compound	symmetry	system	method	remark	result
monoclinic Ca9CdO10	C2/m	cadmium-site vacancy	r2SCAN with HSE06 band edges	further charges may be stable	0–0 transition energy for electron capture starting from charge state -1 3.62 eV; E_rel (e⁻ capture at q = -1) 0.80 eV; average phonon energy for electron capture in charge state -1 51 meV; Huang–Rhys factor (lower bound) for electron capture in the -1 charge state 15.6; classical energy barrier to non-radiative electron capture by the defect in charge state -1 2.50 eV; PL peak position for radiative electron capture by the -1 charge state 2.82 eV
stannite Cu2ZnSnS4	-	phosphorus incorporated on the tin sublattice, sublattice concentration 1/4	DFT-PBEsol	-	computed energy gap between occupied and unoccupied states 0.000 eV
CoTi(PO4)2	P1	-	r2SCAN+U shifted to the HSE06 gap	-	static refractive index n(0) 1.85; ε∞ 3.43; RI at 589 nm 1.92; Δn(λ → ∞) 0.028; Δn(589 nm) 0.036; energy at which direct absorption first reaches 1 per micrometre 2.64 eV
cubic SmPd3S4	Pm-3n	(211) slab	DFT-r2SCAN	-	adsorption energy of intact CH4 (r²SCAN) -0.29 eV